First-principles data

crystal & symmetry & functional & remark & heat of formation [eV atom⁻¹] & experiment \\
\hline
Cu3AgBr4 & Pm-3m & r2SCAN+rVV10 & doubtful: it includes the strain energy of another functional's geometry & -0.4 & - \\
RbAu5 & P6/mmm & r²SCAN & - & -0.2 & - \\
Eu2AuAs & Fm-3m & GGA-PBE & - & -1.0 & - \\
Rb2LiSb & P63/mmc & r²SCAN & - & -0.6 & - \\
Li2UO4 & C2/m & r²SCAN & - & -2.9 & Li2UO4 (Pnma): formation enthalpy -1968.2 kJ/mol (298.15 K) \\
AgFeSe2 & R3m & r2SCAN+rVV10 & - & -0.2 & - \\
CsCl-type ThTe & - & r²SCAN & - & -1.2 & - \\
Ag2PdBr6 & P-31m & HSEsol & - & -0.3 & - \\
CsSbBr6 & R-3m & r2SCAN+rVV10 & - & -0.9 & - \\
rhombohedral LaGaO3 & R-3c & r2SCAN+rVV10 & - & -3.0 & - \\
AgS2 & Pa-3 & GGA-PBEsol & - & -0.1 & - \\
AlGa2N2P & I-4m2 & r²SCAN & - & -0.7 & - \\